Calculated properties

r2SCAN gives MnTe2 (Fd-3m) a cell volume V of 1345 Å³ and a number of formula units Z of 16. HSE06 predicts that TaKCs₂S₄ (#198) has a unit cell volume of 1143 Å³ and a number of atoms in the cell of 32. HSE06 predicts that SnNaH (#11) has a unit cell volume of 130.6 Å³ and a number of formula units Z of 2. rev-vdW-DF2 predicts that MoBr₃ (#12) has a unit cell volume (Z = 4) of 422.7 Å³. PBEsol predicts that Ga₂In₂NAs₃ (#8) has a unit cell volume (Z = 2) of 347.5 Å³. r2SCAN predicts that Ta3Zr3GaBi2 (P-62m) (remark: doubtful: the cell's symmetry or starting geometry may have kept it from a lower structure) has a unit cell volume (Z = 1) of 189.2 Å³. LDA gives beta-Co a unit-cell volume of 40.22 Å³ and a number of atoms in the cell of 4. r2SCAN predicts that RhCr₂N (#160) has a unit-cell volume (hexagonal axes, Z = 3) of 133.7 Å³. r²SCAN+rVV10 gives ReNbO₆ (#11) a cell volume V of 213.0 Å³, a number of formula units Z of 2 and a volume per atom of 13.31 Å³. SCAN+rVV10 predicts that Pb₃Sn₂Si₃ (#38) has a volume of the conventional unit cell (16 atoms) of 486.9 Å³ and a volume per atom of 30.43 Å³. r²SCAN+rVV10 gives Bi₃SeS₃ (#11) a unit-cell volume of 394.1 Å³ and a number of formula units Z of 2. PBE gives ZnCdMg₄O₆ (#164) a unit cell volume (12 atoms) of 127.2 Å³ and a volume per atom of 10.60 Å³. r2SCAN gives SnO₅S (#15) a volume of the unit cell (Z = 4) of 369.0 Å³. GFN1-xTB (tight binding) predicts that PdPt3Se8 (R-3) has a cell volume (hexagonal axes, Z = 3) of 713.8 Å³. r2SCAN gives HgK₂P₂O₇ (#15) a unit cell volume of 682.6 Å³ and a number of atoms in the cell of 48. PBEsol predicts that Ta₂W₆Cr₃ (#12) has a unit cell volume (22 atoms) of 328.3 Å³ and a volume per atom of 14.92 Å³. PET-OMat-S (machine-learned potential) gives Y₃Cu₃SeS₅ (#157) a volume of the conventional unit cell of 284.4 Å³ and a number of atoms in the cell of 12. rev-vdW-DF2 gives Sn₂NbS₆ (#162) a cell volume V of 202.0 Å³ and a number of atoms in the cell of 9. r2SCAN gives Zr2Ti2NbN5 (Immm) a unit-cell volume (20 atoms) of 217.0 Å³ and a volume per atom of 10.85 Å³. PET-OMAD-S (machine-learned potential) gives Zn₂AgAu₃ (#123) (remark: doubtful: it relaxed to a cell whose proportions differ from the given one's by over 8%) a conventional cell volume of 94.67 Å³ and a number of atoms in the cell of 6. r²SCAN+rVV10 predicts that B2 RhHf has a cell volume (2 atoms) of 34.08 Å³. r2SCAN gives ReV (#221) a cell volume V (2 atoms) of 27.58 Å³. PBEsol gives Zr12Al5GaN6 (P-62m) a unit cell volume (Z = 1) of 384.9 Å³ and a volume per atom of 16.04 Å³. HSE06 gives VTaBa₂N₆ (#38) a unit cell volume of 331.7 Å³ and a number of formula units Z of 2.